Simulation summary

Ru4CN2O (P2/m, no. 10) | HSE12s | DOS within ~0.2 eV of E_F 0.454 states/eV per atom
Au(O2)F4 (P-1, no. 2) | r2SCAN+rVV10 shifted to the HSE06 gap | direct optical absorption onset E_onset at 10 μm⁻¹ 1.42 eV | theoretical maximum power conversion efficiency of a 0.5 μm thick solar cell from direct absorption 30.1 %